With r²SCAN, we obtain for BaPd3Ge in Imma an elastic constant (C44) of 29.5 GPa, an elastic constant (C55) of 45.8 GPa and an elastic constant (C66) of 22.8 GPa.
With r²SCAN, we obtain for Cu2FeSnSe4 in #121 an elastic constant (C11) of 84.8 GPa, an elastic constant (C12) of 57.6 GPa, an elastic constant (C13) of 52.7 GPa, an elastic constant (C33) of 82.1 GPa, an elastic constant (C44) of 32.7 GPa and an elastic constant (C66) of 38.0 GPa.
Calculations on Sc2Cu in Pnma with r²SCAN yield an elastic constant (C11) of 104 GPa, an elastic constant (C12) of 51.3 GPa, an elastic constant (C13) of 63.1 GPa, an elastic constant (C22) of 131 GPa, an elastic constant (C23) of 56.6 GPa and an elastic constant (C33) of 126 GPa.
Calculations on Ba8Pd3Pt in R-3m with r²SCAN+rVV10 yield an elastic constant (C11) of 31.7 GPa, an elastic constant (C12) of 11.9 GPa, an elastic constant (C13) of 8.9 GPa, an elastic constant (C33) of 15.3 GPa, an elastic constant (C44) of 4.6 GPa and an elastic constant (C14) of 1.6 GPa.